Calculated properties

| Crystal | Space group | Theory | Remark | Result |
|---|---|---|---|---|
| Ti3Co5Al4 | No. 25 | EAM (force field) | doubtful: it relaxed to a cell whose proportions differ from the given one's by over 8% | cell volume (Z = 1) 174.0 Å³ |
| AlSbSiO6 | No. 143 | r²SCAN+rVV10 | - | cell volume 621.0 Å³; number of atoms in the cell 54 |
| FrKAg2Te2 | No. 164 | r²SCANh | - | cell volume 211.6 Å³; number of atoms in the cell 6; volume per atom 35.26 Å³ |
| Si2Se | No. 63 | r²SCAN+rVV10 | - | cell volume 274.1 Å³; number of formula units Z 4; volume per atom 22.84 Å³ |
| TiVGe2Si2 | No. 5 | MACE-MPA-0 (machine-learned potential) | - | cell volume (12 atoms) 172.1 Å³ |
| Hf3Cu6Ga5 | Immm | r²SCAN | - | cell volume (28 atoms) 413.0 Å³ |
| TiPdAl | No. 194 | r²SCAN | - | cell volume 92.04 Å³; number of formula units Z 2; volume per atom 15.34 Å³ |
| CuInTe2 | Pmn21 | r²SCAN | - | cell volume 243.6 Å³; number of atoms in the cell 8 |
| Mg2ZnF6 | P42/mnm | r²SCAN | - | cell volume 199.4 Å³; number of formula units Z 2; volume per atom 11.08 Å³ |
| Mg3Al4Ge2 | No. 189 | r²SCAN | - | cell volume 166.2 Å³; number of formula units Z 1 |
| Rb2CuVS4 | No. 70 | optB88-vdW | - | cell volume (64 atoms) 1678 Å³; volume per atom 26.22 Å³ |
| AuAgPdSn | No. 40 | PBEsol | - | cell volume (Z = 4) 276.6 Å³; volume per atom 17.29 Å³ |